- Sc2FeGa3 (space group P6_3/mmc, no. 194): r²SCAN with spin–orbit coupling Fe orbital magnetic moment (spin quantization axis along [120]) 0.054 μB, scandium orbital moment m_orb for S ∥ a -0.001 μB
- Nb3O7F (space group Cm, no. 8): r2SCAN elastic stiffness constant C44 58.7 GPa, elastic stiffness constant C55 59.0 GPa, elastic stiffness constant C66 108 GPa, elastic stiffness constant C15 -1.8 GPa, elastic stiffness constant C25 2.5 GPa, elastic stiffness constant C35 -1.2 GPa
- PbZnO2 (space group Pbca, no. 61): r2SCAN ΔEf -1.34 eV/atom
- Pb2ZrTiO6 (space group R3m, no. 160), O vacancy, 9b (0.17, 0.83, 0.29): HSE06 (remark: further charges may be stable) ε(2+/0) − Ev 2.82 eV, Ec − ε(2+/0) 1.09 eV
- ZnMnO(AsO4) (space group Pnma, no. 62): HSE06 calculated band-gap energy 2.58 eV
- GaSb(100)–LaPd5 interface: r²SCAN with HSE06 band edges (remark: this method failed its lab check) n-type Schottky barrier 0.41 eV, p-type Schottky barrier 0.13 eV
- Ag2TeS3 (space group Cc, no. 9): r²SCAN with HSE06 band edges p-type limit of EF − EV 0.30 eV, n-type doping limit below the CBM 0.81 eV
- BaRhV2O8 (space group P-3, no. 147): r2SCAN (remark: has imaginary modes; may be too low, without LO-TO splitting) maximum phonon frequency 937 cm^-1
- Ca2CoGe2 (space group C2/m, no. 12): r2SCAN average net Bader charge per Ca atom 1.34 e, average net Bader charge per Co atom -0.31 e, average net Bader charge per Ge atom -1.19 e
- Pd3PtBi4 (space group Cm, no. 8): r2SCAN density 13 g/cm³
- PdF4 (space group Fdd2, no. 43), Li in an interstitial position: HSE06 (remark: further charges may be stable) ε(+/0) − Ev 1.84 eV, Ec − ε(+/0) 1.14 eV
- MgCrRh4In2 (space group P4/mmm, no. 123): r2SCAN compression modulus 166 GPa
- Sr2MgSbAs (space group Cmc2_1, no. 36): r²SCAN+rVV10 first-neighbor distance r(Mg–As) 2.67 Å, first-neighbor distance r(Mg–Sb) 2.94 Å, first-neighbor distance r(Sr–As) 3.06 Å
- Y2CoAuC (space group Cmmm): PBEsol atomic volume 17.6 Å^3/atom
- (101) Y3Ag2In surface (space group P4/mmm, no. 123), thickness t = 13.7 Å: r2SCAN surface energy γ 1.23 J/m2
- Ca2NiPt3Ga4 (space group P-4m2, no. 115): r2SCAN Ni NQCC (absolute value) 4.79 MHz, highest NQR transition frequency for Ni 2.40 MHz